Simulation summary

KLaO2 (P63/mmc) by SevenNet-l3i5 (machine-learned potential) → elastic constant C44 16.69 GPa, Poisson's ratio (Hill average) 0.300, longitudinal speed of sound in a polycrystal 4.872 km/s, transverse speed of sound in a polycrystal 2.605 km/s, elastic Debye temperature 324.5 K
antifluorite K2O by r2SCAN → electrons per atom (filled shells, K 3p) 6.0, band centre from the valence band top (filled shells, K 3p) -13.38 eV, electrons per atom (filled shells, O 2p) 5.4, band centre from the valence band top (filled shells, O 2p) -0.29 eV
PtCaSi (#14) by r2SCAN → shear modulus 35.7 GPa, Young's modulus 90.6 GPa, Poisson ratio 0.27, density 7.33 g/cm³, hydrostatic bulk modulus 61.6 GPa, universal anisotropy index 0.85
AuRh2Ba6 (#12) by r2SCAN → plasma frequency 1.89 eV, rms Fermi velocity 2.82 ×10⁵ m/s, resistivity times mean free path 41.7 ×10⁻¹⁶ Ω m², lowest plasma frequency 1.68 eV, highest plasma frequency 2.10 eV, resistivity times mean free path along best axis 33.6 ×10⁻¹⁶ Ω m²
SnZn2SiP4 (110) (#82), P-terminated, with ZnSi beneath, from the bulk band edges by r2SCAN → surface ionization energy 5.66 eV
GaZnCu2La (#119) by r2SCAN → plasma frequency 4.77 eV, rms Fermi velocity 4.48 ×10⁵ m/s, resistivity times mean free path 11.1 ×10⁻¹⁶ Ω m², lowest plasma frequency 3.91 eV, highest plasma frequency 5.15 eV, resistivity times mean free path along best axis 9.47 ×10⁻¹⁶ Ω m²
VHfAs (#62) by r2SCAN → field gradient Vzz (Hf) 5.68 ×10²¹ V/m², field gradient's asymmetry (Hf) 0.99, quadrupole coupling size (Hf) 463 MHz, highest NQR line (Hf) 88.8 MHz, field gradient Vzz (V) -2.73 ×10²¹ V/m², field gradient's asymmetry (V) 0.06
CaSO4 (#181) by r2SCAN → rms displacement along one axis at 0 K (Ca) 0.049 Å, rms displacement along one axis at 0 K (S) 0.043 Å, rms displacement along one axis at 0 K (O) 0.064 Å
Ga7GeAs3S4 (#6) by r2SCAN+rVV10 → energy of formation -0.55 eV/atom
Sr5(PO4)3F (P63/m), Sr migration by the interstitial mechanism, charge: 2, path: the easiest by r2SCAN on a learned potential's paths → migration barrier 1.46 eV
BeZnSn2As4 (I-4), Sn on Zn's site, in the growth that favours it most by r2SCAN with HSE06 band edges (remark: further charges may be stable) → formation energy with Fermi level at valence band top (charge +2) -0.29 eV, formation energy with Fermi level at valence band top (charge +1) 0.72 eV
AgBa3 (#123) by r2SCAN → elastic constant (C11) 30.3 GPa, elastic constant (C12) 4.4 GPa, elastic constant (C13) 6.9 GPa, elastic constant (C33) 24.5 GPa, elastic constant (C44) 7.5 GPa, elastic constant (C66) 4.6 GPa